DFT results

GeZr3O8 [Pmmm, #47]
functional: PBEsol
unit cell volume (12 atoms): 125.2 Å³

Ti2Si3Ge [C2, #5]
functional: r2SCAN
unit-cell volume: 173.4 Å³
number of atoms in the cell: 12